r2SCAN+rVV10 predicts that monoclinic K2MnU2S6 (space group C2/m) has an energy above hull of 39 meV/atom, a cohesive energy of 4.86 eV/atom, a states at Fermi level of 0.20 per eV per atom, an unenhanced Sommerfeld coefficient of 5.1 mJ/(mol K²), a density of 4.49 g/cm³ and a formation energy with spin-orbit coupling of -1.614 eV/atom.
r2SCAN meta-GGA gives monoclinic Y2PtGe2 (space group C2/m) an energy above hull of 20 meV/atom, a cohesive energy of 5.45 eV/atom, a states at Fermi level of 0.53 per eV per atom, an unenhanced Sommerfeld coefficient of 6.30 mJ/(mol K²), a density of 8.24 g/cm³ and a formation energy with spin-orbit coupling of -1.108 eV/atom.
r2SCAN meta-GGA predicts that cubic Zr4Os2C (space group Fd-3m) has an energy above hull of 97 meV/atom, a cohesive energy of 7.24 eV/atom, a states at Fermi level of 0.58 per eV per atom, an unenhanced Sommerfeld coefficient of 9.59 mJ/(mol K²), a density of 10.4 g/cm³ and a formation energy with spin-orbit coupling of -0.580 eV/atom.
r2SCAN meta-GGA predicts that orthorhombic La2ZnAl3 (space group Fmmm) has an energy above hull of 37 meV/atom, a cohesive energy of 3.83 eV/atom, a states at Fermi level of 0.63 per eV per atom, an unenhanced Sommerfeld coefficient of 8.88 mJ/(mol K²) and a density of 4.80 g/cm³.
r2SCAN meta-GGA gives TaPd14Cu (space group P4/mmm) an energy above hull of 21 meV/atom, a cohesive energy of 4.51 eV/atom, a states at Fermi level of 0.82 per eV per atom, an unenhanced Sommerfeld coefficient of 31.0 mJ/(mol K²), a density of 12.12 g/cm³ and a formation energy with spin-orbit coupling of -0.179 eV/atom.
r2SCAN meta-GGA predicts that hexagonal Ba(BF4)3 (space group P6_3/m) has an energy above hull of 65 meV/atom, a cohesive energy of 5.04 eV/atom, a states at Fermi level of 0.73 per eV per atom, an unenhanced Sommerfeld coefficient of 27.7 mJ/(mol K²) and a density of 2.69 g/cm³.
r2SCAN meta-GGA predicts that Sc4Ni2Pd (space group R-3m) has an energy above hull of 68 meV/atom, a cohesive energy of 4.70 eV/atom, a states at Fermi level of 0.71 per eV per atom, an unenhanced Sommerfeld coefficient of 11.83 mJ/(mol K²) and a density of 5.30 g/cm³.
r2SCAN meta-GGA gives tetragonal Ti2Co2Ir2ZnAl (space group P-4m2) an energy above hull of 0.0 meV/atom, a cohesive energy of 5.50 eV/atom, a states at Fermi level of 0.29 per eV per atom, an unenhanced Sommerfeld coefficient of 5.52 mJ/(mol K²), a density of 10.72 g/cm³ and a formation energy with spin-orbit coupling of -0.725 eV/atom.